First-principles data

| compound | symmetry | method | PDOS(EF) of hafnium 5d orbitals per eV per atom of Hf | PDOS(EF) of tin 5s orbitals per eV per atom of Sn | PDOS(EF) of tin 5p orbitals per eV per atom of Sn | PDOS(EF) of antimony 5s orbitals per eV per atom of Sb | PDOS(EF) of antimony 5p orbitals per eV per atom of Sb |
|---|---|---|---|---|---|---|---|
| Hf5SnSb2 | I4/mcm | r²SCAN | 0.81 | 0.005 | 0.082 | 0.015 | 0.064 |